Calculated properties

Q: What does DFT-r2SCAN give for As substituting for Te in zinc blende HgTe (12.5% As)?
A: The computed gap between filled and empty levels is 0.000 eV.